Computed values

crystal; symmetry; case; method; remark; result; expt.
Nb4AlC3 MAX phase; -; -; r²SCAN; -; total magnetic moment per atom 0.00 μ_B/atom; -
Rb2Sc2ZrTe6; C2/m; -; r2SCAN shifted to the HSE06 gap + spin-orbit coupling; -; "static index of refraction (electronic only) 2.87; ε_∞ 8.26; real part of the complex refractive index at 589 nm 3.28; long-wavelength Δn 0.526; refractive-index anisotropy at 589 nm 0.558; photon energy hν at the 1 per micron onset of direct absorption 1.22 eV"; -
MgZn2Ti3O8; C2/m; -; r2SCAN+U; -; "magnitude of e²qQ/h at the Zn site 3.55 MHz; highest zero-field quadrupole resonance frequency of the Zn nuclei 0.980 MHz"; -
Ag2In2SeS3; C2; -; r2SCAN+rVV10; -; C46 -2.6 GPa; -
La2Mo2Si2C; C2/m; -; r²SCAN; -; average interband dielectric loss factor ε″ over the 800–2500 nm band 28; -
Ca2RuGe2; C2/m; -; r²SCAN; -; "ε_1 at 633 nm 2.8; dielectric loss factor ε″ at 633 nm wavelength 13"; -
NbCr4Mo2; R-3m; -; LAK; -; electronic density of states near the Fermi level (within about 0.2 eV) 0.556 states/eV per atom; -
Tl2HgReCl8; P-1; -; r2SCAN+rVV10; -; "V_zz(Tl) -3.54 ×10²¹ V/m²; Tl-site field-gradient asymmetry parameter 0.81; V_zz(Re) 2.31 ×10²¹ V/m²; magnitude of e²qQ/h at the Re site 108 MHz; highest zero-field quadrupole resonance frequency of the Re nuclei 29.4 MHz"; -
TlBa2DyS5; Cmc21; -; r2SCAN+rVV10; 4f levels left out; "E_above_hull 0.0 meV/atom; density 5.57 g/cm^3; formation enthalpy with spin-orbit coupling -1.893 eV atom⁻¹"; -
PtCo2; Cmcm; -; EAM (force field); -; lowest zone-center optical phonon frequency (negative if imaginary) 102.3 cm⁻¹; -
Co2C; Pnnm; -; r²SCAN; -; "one-dimensional r.m.s. amplitude of vibration of cobalt atoms at 298 K 0.063 Å; one-dimensional r.m.s. amplitude of vibration of carbon atoms at 298 K 0.068 Å"; -
YTa3O6; P-62m; temperature: 300; Boltzmann equation in the hybrid HSE06; -; "HSE06 lattice thermal conductivity κ_lat at room temperature, averaged over x, y and z 37.8 W m-1 K-1; lattice thermal conductivity along the least conductive direction at room temperature (BTE, HSE06) 13.87 W m-1 K-1; κ_L,max/κ_L,min at room temperature (HSE06, BTE) 3.59; mean frequency-normalised phonon linewidth at room temperature from HSE06 Boltzmann transport 0.42 %; ratio of coherences' conductivity κ_C to total lattice thermal conductivity at room temperature (Boltzmann equation, HSE06) 0.43 %"; -
hcp Mg; -; -1.2% [11-20] uniaxial strain; HSE; -; theoretical E_gap 0.00 eV; unstrained Mg (hex, P63/mmc): band gap = 0 eV (a metal, no gap)
ScNi2; Fd-3m; -; r²SCAN; -; bulk modulus B 156 GPa; -
AgPd2F6; P42/mnm; -; r²SCAN; -; E_form -1.38 eV atom⁻¹; -
MgLaCu2; P63/mmc; -; HSE; doubtful: it includes the strain energy of another functional's geometry; E_form -0.18 eV atom⁻¹; -
CsRbHfO3; Cmcm; -; r²SCAN; -; energy offset between the first and second valence bands 0.00 eV; -
Zr2VNi9; P4/mmm; -; r²SCAN; -; "ε_2^inter(0.5 eV) 28; ε_2^inter(0.75 eV) 24; ε_2^inter(1 eV) 29; ε_2^inter(1.25 eV) 34; ε_2^inter(1.5 eV) 44; ε_2^inter(2 eV) 49"; -
SrCaPt3Zn; R3m; +0.75% [1-100] uniaxial strain; BEEF-vdW; -; "electronic density of states near the Fermi level (within about 0.2 eV) 0.323 states/eV per atom; strain energy per atom 0.437 meV/atom; uniaxial stress (tension positive) 0.939 GPa"; -
Ca8Bi3Sb3; C2; at 300 K; r2SCAN+rVV10; -; "ω at 50% κ_ph accumulation (100 nm grains) 34 cm⁻¹; ω at 90% κ_ph accumulation (100 nm grains) 80 cm⁻¹"; -
CuMg2AlSe4; I-42m; Be replacing Al; HSE; -; "(0/−1) charge transition level above the VBM 0.45 eV; (0/−1) charge transition level below the CBM 2.27 eV"; -
ordered PtSi0.5Ge1.5; P3m1; -; DFT-LDA; -; electronic density of states near the Fermi level (within about 0.2 eV) 0.406 states/eV per atom; -
TaNb4Se2S2; C2/m; -; r²SCAN; -; "unscreened Drude plasma frequency ħω_p 3.25 eV; smallest principal value of unscreened ħω_p 2.76 eV; ħω of the lowest plasmon 22.01 eV; solar energy absorption of an opaque layer 44 %; luminous transmittance of a 10 nm thick film 24 %; hyperbolic bandwidth 0.00 eV"; -
KTi6Ru6Al2Bi2; Pmm2; -; r²SCAN; -; bulk modulus B 79 GPa; -